Calculations on Li22Cu4O13 in C2/m with HSE06 hybrid DFT yield a theoretical band gap of 3.30 eV.